Computed values

Calculations on Sc2NiIr3Si4 (scandium nickel iridium silicide) in P-4m2 with DFT-r2SCAN yield a ħω_p of 3.86 eV, a Fermi velocity v_F (rms) of 4.85 ×10⁵ m/s, a ρλ of 16.8 ×10⁻¹⁶ Ω m², a minimum plasma frequency of 2.46 eV, a ħω_p (max) of 4.40 eV and a figure of merit ρλ along the optimal transport axis of 12.8 ×10⁻¹⁶ Ω m².
With DFT-r2SCAN, we obtain for the Nb-Fe-Ir compound NbFeIr in Imma a bulk elastic modulus of 238 GPa.
With DFT-r2SCAN, we obtain for the Hf-Zn-Al compound Hf6ZnAl in P4/mmm a mean ε2 over 800–2500 nm (interband only, no Drude term) of 50.
Calculations on the Ba-Sr-Pt compound BaSrPt10 in Pmmm with DFT-r2SCAN yield a CIELAB lightness of 84, an a* value of -2, a CIELAB b* of 1 and a CIELAB chroma of 2.
Calculations on TlCrTe2 in P-3m1 with r2SCAN+DMFT at 600 K with a fixed double counting yield a percentage of magnetic-ion-derived states at the poorer edge of the DMFT gap E_g, reported as 0 if E_g is zero or set by a wide band of 0.00 % and an average long-lived magnetic moment of the Cr atoms from DMFT of 3.40 μB.
With DFT-r2SCAN, we obtain for Ba2YGaS5 (barium yttrium gallium sulfide) in Cmc21 a Kurtz–Perry effective second-harmonic generation coefficient d_KP of 4.78 pm/V, a maximum second-order NLO coefficient d for co-polarized fundamental and SH waves of 6.44 pm/V and a Miller's delta of 0.069 pm/V.
With r2SCAN shifted to the HSE06 gap + SOC, we obtain for Cs5AgPoO2 in P4/mmm a long-wavelength refractive index of 1.96, a high-frequency dielectric constant ε_∞ of 3.85, a n(589 nm) of 2.13, a birefringence in the long-wavelength limit of 0.083, a birefringence value (Δn) at λ = 589 nm of 0.134 and a photon energy at which the direct absorption coefficient reaches 1 μm⁻¹ of 2.45 eV.
With r2SCAN+rVV10, we obtain for Na7Al2Sb5 in P21/m a formation energy relative to the convex hull of 0.0 meV atom⁻¹, a cohesion energy of 2.61 eV per atom, a ρ_calc of 3.67 g/cm³ and a DFT+SOC formation energy of -0.508 eV per atom. Experimentally, Na7Al2Sb5 (monoclinic) has a density of 3.6 g/cm³ (calculated from X-ray cell).
With DFT-r2SCAN, we obtain for SrCa2Ag2Sn2 in R-3m a formation energy from the elements of -0.6 eV per atom.
Calculations on cubic perovskite potassium vanadium trifluoride with r2SCAN+U yield a formation energy relative to the convex hull of 0.0 meV atom⁻¹ and a ρ_calc of 3.45 g/cm³.
With DFT-r2SCAN, we obtain for MgPuS2 in P-3m1 a spin polarization of the current of 90 %.
With DFT-r2SCAN, we obtain for Hg2Zn3S2Te3 in R3m a formation energy from the elements of -0.4 eV per atom.
With DFT-r2SCAN, we obtain for the Sr-Ni-In compound SrNi2In in R3m a width of the hyperbolic frequency range of 0.00 eV and a mean ε2 over 800–2500 nm (interband only, no Drude term) of 38.
Calculations on Sc3MgO (scandium magnesium oxide) in Cm with DFT-r2SCAN yield an occupation n_3d per Sc atom of 1.8, a centroid of the occupied Sc 3d PDOS (E_F = 0) of -1.35 eV, an occupation n_2p per O atom of 5.0 and a centroid of the occupied O 2p PDOS (E_F = 0) of -6.24 eV.
Calculations on YRhPtSi2 in P4/nmm with DFT-r2SCAN yield a main component V_zz of the EFG tensor at Y of 2.88 ×10²¹ V/m², a quadrupole asymmetry parameter for yttrium of 0.00 and a quadrupole asymmetry parameter for rhodium of 0.00.
With DFT-r2SCAN, we obtain for the (10-10) facet of Mn-Al compound MnAl5 in P-62m (12.1 Å film) a WF of 3.8 eV.
Calculations on the La-Ni-Ga compound LaNiGa3 in I4mm with DFT-r2SCAN yield a G of 48.6 GPa, an elastic modulus of 124 GPa, a transverse contraction ratio of 0.28, a ρ_calc of 7.21 g/cm³, a modulus of hydrostatic compression of 92.0 GPa and a universal anisotropy of 0.19.
With DFT-r2SCAN, we obtain for Ni2Ga2Ge in C2/m a cell volume per atom of 14 Å3/atom.
With r2SCAN+rVV10, we obtain for C6H24B2CrN2 in C2/c an average N Bader charge of -1.12 e, an average H Bader charge of -0.18 e, an average Cr Bader charge of 1.32 e, an average B Bader charge of 1.78 e and an average C Bader charge of 0.27 e.
Calculations on the RhSi(110)/Si(110) interface with r2SCAN+rVV10 (remark: this method failed a lab check: work of separation) yield a W_sep of 2.50 J m-2.
Calculations on Ti2CoPd9 in P4/mmm with DFT-r2SCAN yield a largest sphere-integrated spin magnetisation of 2.32 μB.
With DFT-r2SCAN, we obtain for NaNbS2 (sodium niobium sulfide) in P-6m2 (-3% biaxial strain in the (0001) plane) a ΔE vs. the undeformed cell of 22.49 meV atom⁻¹ and an average of the two in-plane principal stresses (tension taken as positive) of -6.972 GPa.
Calculations on the Ba-La-Pt compound BaLaPt2 in P4/mmm with DFT-r2SCAN yield a bandgap calculated with spin–orbit coupling (SOC) of 0.00 eV.
With DFT-r2SCAN, we obtain for Ag2SnAsS4 in P1 a DOS at the Fermi level (SOC included) of 0.56 per eV per atom.
Calculations on Mg3AuAl3Ge2 (magnesium gold aluminum germanide) in P-62m with DFT-r2SCAN yield an Al–Ge nearest-neighbor distance of 2.58 angstrom, an Au–Al nearest-neighbor distance of 2.64 angstrom and a Mg–Au nearest-neighbor distance of 2.75 angstrom.
Calculations on the (102) surface of DyAgTe2 in P-421m with r2SCAN+rVV10 yield a surface energy per unit area of 0.6 J m-2.
Calculations on amorphous Ta72Hf15Zr13 oxide with r2SCAN+rVV10 (remark: a learned potential made the glass) yield an electronic contribution to the dielectric constant of 4.41 and a zero-frequency dielectric constant of 20.9.
Calculations on the V-Rh-Ga compound V12Rh3Ga in Pmmm with DFT-r2SCAN (remark: metallic, and in good metals electrons carry most of the heat) yield a K/G of 2.07, a longitudinal wave velocity of 6.87 km s⁻¹, a transverse sound velocity of 3.72 km s⁻¹, a mean acoustic wave velocity of 4.15 km s⁻¹, a Θ_D of 521 K and a minimum lattice thermal conductivity of 1.4 W/m-K.
With DFT-r2SCAN, we obtain for Ti2Sn3O10 (titanium tin oxide) in Cmm2 a net magnetization of 0.0 μ_B/atom.
Calculations on calcium neptunate in C2/m with r2SCAN+rVV10 yield a G of 64 GPa and an elastic modulus of 167 GPa.
Calculations on RaInAlSe4 (radium indium aluminum selenide) in P4/nbm with r2SCAN+rVV10, without spin-orbit coupling, at 300 K yield an electron effective mass for density of states calculations of 0.33 m_e and a hole density-of-states effective mass of 1.92 m_e.
With DFT-r2SCAN, we obtain for the Ca-Mg-Ga compound CaMg4Ga2 in P42/mnm a bare intraband plasma frequency ħω_p of 3.51 eV, a smallest eigenvalue of the unscreened plasma frequency tensor of 3.29 eV, an energy of the lowest plasmon mode of 11.85 eV, a −ε_1/ε_2 at 633 nm of 0.48, a solar absorptance at zero transmittance of 31 % and a fraction of daylight transmitted by a 10-nm-thick film of 18 %.